DFT results

We ran r²SCAN on Na2MgTeS4 [Imma] and found that its Bader volume averaged over Na sites is 9.0 Å^3, its Bader volume averaged over Mg sites is 5.9 Å^3, its Bader volume averaged over Te sites is 19.6 Å^3 and its Bader volume averaged over S sites is 30.9 Å^3.
When Rb4Ce3ThS8 [R-3m] is calculated with r2SCAN+rVV10, the Bader volume averaged over Rb sites is 28.0 Å^3, the Bader volume averaged over Ce sites is 21.2 Å^3, the Bader volume averaged over Th sites is 21.8 Å^3 and the Bader volume averaged over S sites is 34.0 Å^3.
When Y2MoMnSi2C [Cm] is calculated with r²SCAN, the Bader volume averaged over Y sites is 14.9 Å^3, the Bader volume averaged over Mo sites is 17.4 Å^3, the Bader volume averaged over Mn sites is 13.1 Å^3, the Bader volume averaged over Si sites is 21.8 Å^3 and the Bader volume averaged over C sites is 14.6 Å^3.
We ran r²SCAN on HfPt6Al [P4/mmm] and found that its Bader volume averaged over Hf sites is 11.2 Å^3, its Bader volume averaged over Pt sites is 17.8 Å^3 and its Bader volume averaged over Al sites is 5.6 Å^3.
We ran r²SCAN on MgP4O11 (magnesium ultraphosphate) [Cmce] and found that its Bader volume averaged over Mg sites is 4.7 Å^3, its Bader volume averaged over P sites is 2.9 Å^3 and its Bader volume averaged over O sites is 16.9 Å^3.
When BaCaYSbO6 [F-43m] is calculated with r²SCAN, the Bader volume averaged over Ba sites is 22.3 Å^3, the Bader volume averaged over Ca sites is 14.5 Å^3, the Bader volume averaged over Y sites is 11.5 Å^3, the Bader volume averaged over Sb sites is 8.5 Å^3 and the Bader volume averaged over O sites is 14.7 Å^3.
When Ca3AgAu4 [P4/mmm] is calculated with r²SCAN, the Bader volume averaged over Ca sites is 13.2 Å^3, the Bader volume averaged over Ag sites is 20.0 Å^3 and the Bader volume averaged over Au sites is 28.9 Å^3.